Calculated properties

Calculations on NiO2Sn in No. 194 with PET-OMat-S (machine-learned potential) (remark: not the ground state) yield a volume of the unit cell (8 atoms) of 106.0 Å³.
Calculations on PbZnO2 in P4mm with DFT (LDA) yield a volume of the unit cell (Z = 1) of 60.98 Å³.
With SevenNet-0 (machine-learned potential), we obtain for Sr2ZrPbO6 in Amm2 a unit cell volume of 307.6 Å³ and a number of atoms in the cell of 20.
Calculations on LiTe4Ti2 in No. 227 with DFT-PBEsol yield a cell volume (56 atoms) of 1473 Å³.
With DFT-r2SCAN, we obtain for PbCdTe2 in R3m a unit cell volume (hexagonal axes) of 491.7 Å³ and a number of formula units Z of 3.
With MACE-MPA-0+D3(BJ) (machine-learned potential), we obtain for lanthanum diselenide in No. 71 a cell volume V of 337.3 Å³ and a number of atoms in the cell of 12.
With DFT-HSE06, we obtain for CdHg3S2SeTe in No. 38 a unit cell volume (16 atoms) of 464.2 Å³ and a volume per atom of 29.01 Å³.
With DFT-r2SCAN, we obtain for CuY in No. 221 a cell volume of 41.56 Å³, a number of formula units Z of 1 and a volume per atom of 20.78 Å³.
Calculations on BaAl2SnO6 in P-3m1 with SevenNet-0+D3(BJ) (machine-learned potential) yield a cell volume V of 129.7 Å³ and a number of formula units Z of 1.
Calculations on Co4P4TeSe3 in Pc with DFT-PBEsol yield a unit cell volume (24 atoms) of 355.1 Å³.
Calculations on TaTi2W5 in No. 12 with SG4 yield a volume of the unit cell (Z = 2) of 254.0 Å³ and a volume per atom of 15.87 Å³.
With DFT-HSE06, we obtain for PbHfO3 in R-3c a unit cell volume (hexagonal axes, Z = 6) of 412.7 Å³.
Calculations on Al2Ga3P5 in No. 160 with GFN1-xTB (tight binding) yield a unit-cell volume (hexagonal axes) of 661.1 Å³ and a number of atoms in the cell of 30.
With rev-vdW-DF2, we obtain for S8TiVZr2 in No. 164 a unit cell volume of 241.7 Å³, a number of formula units Z of 1 and a volume per atom of 20.14 Å³.
Calculations on Al2As2InN in No. 156 with DFT-r2SCAN yield a volume of the conventional unit cell of 120.8 Å³ and a number of atoms in the cell of 6.
With r²SCAN-L, we obtain for LiNSeSr2 in No. 123 a conventional cell volume of 107.6 Å³, a number of atoms in the cell of 5 and a volume per atom of 21.53 Å³.